Computed values

[r2SCAN+rVV10] KNaNb2O6 (No. 146): lowest optical vibration at Γ = 87 cm⁻¹, highest vibration at Γ, with the longitudinal shift = 926 cm⁻¹
[optB88-vdW] LaCu2 (No. 191), external pressure of 2.5 GPa: density of states within about 0.2 eV of the Fermi level = 0.610 states/eV per atom, mean Fermi velocity = 5.468 10⁵ m/s
[r2SCAN] BaTh2Au2 (No. 139), (001) facet: surface energy = 0.71 J/m²
[HSE06] KAg3S2 (P-3m1): theoretical band gap = 2.59 eV